{"compound": "rhombohedral GeSb2Se4", "space_group": "#160", "method": "rev-vdW-DF2", "cell volume (hexagonal axes) [Å³]": 545.8, "number of atoms in the cell": 21}
{"compound": "orthorhombic Pb2HfNbS6", "space_group": "#25", "method": "PET-OMat-S (machine-learned potential)", "cell volume [Å³]": 256.2, "number of atoms in the cell": 10}
{"compound": "monoclinic BaLaFeNbO6", "space_group": "#8", "method": "r2SCAN", "cell volume (20 atoms) [Å³]": 263.4, "volume per atom [Å³]": 13.17}
{"compound": "orthorhombic InGa2AlO6", "space_group": "#33", "method": "HSEsol", "cell volume [Å³]": 416.4, "number of formula units Z": 4}
{"compound": "orthorhombic MnCoPtNi", "space_group": "#25", "method": "SevenNet-0 (machine-learned potential)", "cell volume [Å³]": 48.99, "number of atoms in the cell": 4, "volume per atom [Å³]": 12.25}
{"compound": "tetragonal SrTiNiAs2", "space_group": "#119", "method": "MACE-MPA-0 (machine-learned potential)", "cell volume [Å³]": 205.7, "number of formula units Z": 2}
{"compound": "tetragonal ZrRu2Ge2", "space_group": "#139", "method": "HISS", "cell volume (10 atoms) [Å³]": 162.3}
{"compound": "CuAl2-type CuIn2", "method": "r2SCAN", "cell volume [Å³]": 234.4, "number of atoms in the cell": 12}
{"compound": "orthorhombic Cr2P", "space_group": "#62", "method": "PET-OMat-S (machine-learned potential)", "cell volume [Å³]": 142.7, "number of formula units Z": 4}
{"compound": "monoclinic ZnMnTa2O8", "space_group": "#5", "method": "r2SCAN+U", "cell volume (Z = 4) [Å³]": 523.2}
{"compound": "hexagonal La2F3Br3", "space_group": "#174", "method": "WC", "cell volume (8 atoms) [Å³]": 171.1}
{"compound": "tetragonal CoPtCuAl5", "space_group": "#99", "method": "r2SCAN", "cell volume [Å³]": 110.2, "number of atoms in the cell": 8, "volume per atom [Å³]": 13.78}